Calculated properties

Task: estimate the DFT-r2SCAN result for ZrS$_{2}$ in P2$_{1}$/m, #11.
Answer: volume of the conventional unit cell 123.2 Å³ and number of formula units Z 2

Q: What does rVV10 give for WMoSSe3 in P2/m?
A: The unit-cell volume is 248.1 Å³, the number of formula units Z is 2 and the volume per atom is 20.67 Å³.

Task: estimate the r²SCAN+D3 result for RhPb in P6/mmm, #191.
Answer: unit cell volume (Z = 3) 123.8 Å³

Task: estimate the DFT-r2SCAN result for InTiS$_{2}$ in C2/m, #12.
Answer: cell volume (8 atoms) 166.0 Å³

Task: estimate the GFN1-xTB (tight binding) result for Al8PAs5Sb2 in R3m.
Answer: unit cell volume (hexagonal axes, 48 atoms) 1079 Å³

Task: estimate the DFT-PBEsol result for Ti2ScN in P63/mmc.
Answer: unit-cell volume (8 atoms) 117.0 Å³

Q: What does DFT-PBEsol give for Cr$_{6}$CoRh in P-4m2, #115?
A: The conventional cell volume (Z = 2) is 184.0 Å³.

Q: What does DFT-PBEsol give for RbNaLiP in R3m, #160?
A: The cell volume V (hexagonal axes, Z = 3) is 334.3 Å³.

Q: What does PBE0 give for ceria (CeO2) in Fm-3m?
A: The conventional cell volume is 157.1 Å³, the number of formula units Z is 4 and the volume per atom is 13.09 Å³.

Q: What does MACE-MPA-0 (machine-learned potential) give for HgZn$_{2}$SeTe$_{2}$ in Imm2, #44?
A: The unit-cell volume (Z = 2) is 360.6 Å³.

Task: estimate the AM05 result for Ca$_{2}$Pd$_{3}$Au in R-3m, #166.
Answer: volume of the unit cell (hexagonal axes, Z = 3) 340.6 Å³ and volume per atom 18.92 Å³

Q: What does SevenNet-l3i5+D3(BJ) (machine-learned potential) give for LiSrBi in P6$_{3}$/mmc, #194?
A: The volume of the unit cell (Z = 2) is 171.9 Å³.

Task: estimate the DFT-r2SCAN result for CuAgSbO3 in Pc.
Answer: cell volume (Z = 4) 323.0 Å³ and volume per atom 13.46 Å³

Task: estimate the PET-OMat-S (machine-learned potential) result for layered perovskite Sr$_{2}$VO$_{4}$.
Answer: unit cell volume 194.0 Å³ and number of atoms in the cell 14

Task: estimate the r²SCAN+rVV10 result for CaBiBr$_{2}$ in R-3m, #166.
Answer: unit-cell volume (hexagonal axes) 827.0 Å³ and number of atoms in the cell 24

Q: What does DFT-r2SCAN give for KNa3H4 in Pm-3m?
A: The conventional cell volume is 130.1 Å³, the number of formula units Z is 1 and the volume per atom is 16.26 Å³.

Task: estimate the DFT-r2SCAN result for CuGeSbO$_{5}$ in C2/c, #15.
Answer: unit-cell volume (Z = 4) 380.5 Å³

Task: estimate the PET-MAD-S 1.6 (machine-learned potential) result for SrAu$_{2}$MgGe in Imm2, #44.
Answer: unit-cell volume 222.4 Å³ and number of formula units Z 2

Task: estimate the PET-OMAD-S+D3(BJ) (machine-learned potential) result for Cd2Hg3S2Te3 in R3m.
Answer: volume of the unit cell (hexagonal axes) 882.7 Å³ and number of atoms in the cell 30

Task: estimate the DFT-r2SCAN result for Hf$_{2}$Ni$_{5}$N in Cmcm, #63.
Answer: volume of the conventional unit cell 399.7 Å³, number of formula units Z 4 and volume per atom 12.49 Å³

Task: estimate the DFT-r2SCAN result for PbTi$_{2}$SnO$_{6}$ in Amm2, #38.
Answer: volume of the unit cell (20 atoms) 267.6 Å³

Task: estimate the DFT-r2SCAN result for NaPb in P4/mmm.
Answer: unit cell volume 55.49 Å³ and number of formula units Z 1

Task: estimate the DFT-r2SCAN result for Rh$_{2}$PdSn$_{2}$ in P4/mbm, #127.
Answer: volume of the unit cell 171.8 Å³ and number of formula units Z 2

Task: estimate the DFT-PBE result for SrPbZrTiO6 in I-4.
Answer: cell volume V (Z = 2) 266.0 Å³ and volume per atom 13.30 Å³